DFT results

[r2SCAN+rVV10] tetragonal Cu2MgSiTe4 (I-42m): Wulff shape elongation = 1, flatness of the Wulff construction = 1.18, surface energy weighted by Wulff facet area fractions = 0.53 J m⁻², formation energy at a particle size of 5 nm = -0.202 eV atom⁻¹, sphericity of the Wulff shape = 0.95, area fraction of {001} facets in the Wulff shape = 15.8 %
[r²SCAN] trigonal LaRhTeO6 (P-31c): Wulff shape elongation = 1, flatness of the Wulff construction = 1.08, surface energy weighted by Wulff facet area fractions = 1.23 J m⁻², formation energy at a particle size of 5 nm = -1.777 eV atom⁻¹, sphericity of the Wulff shape = 0.94
[r²SCAN] tetragonal TaNi9Sb2 (P4/mmm): Wulff shape elongation = 1, flatness of the Wulff construction = 1.22, surface energy weighted by Wulff facet area fractions = 1.61 J m⁻², formation energy at a particle size of 5 nm = -0.003 eV atom⁻¹